## Tl3IBr2 (P-3m1)
r2SCAN+rVV10 results
hole mass (in the ab plane): 0.41 m_e
hole mass (along c): 0.44 m_e

## DyCuOSe (P4/nmm)
r2SCAN meta-GGA results
hole mass (in the ab plane): 0.61 m_e
hole mass (along c): 2.9 m_e